First-principles data

HSE06+D3 predicts that the aluminum titanium selenide AlTiSe3 (P2_1/m, #11) has a unit cell volume (10 atoms) of 218.9 Å³ and a volume per atom of 21.89 Å³.

PBEsol predicts that Cd2Be3S2Te3 (R3m) has a unit cell volume (hexagonal axes) of 694.1 Å³, a number of atoms in the cell of 30 and a volume per atom of 23.14 Å³.

rev-vdW-DF2 predicts that BaAu2Bi4 (Cmmm) has a unit cell volume of 417.6 Å³ and a number of atoms in the cell of 14.

HISS predicts that intermetallic Au5Al (Pmmn, #59) has a unit cell volume of 203.7 Å³ and a number of atoms in the cell of 12.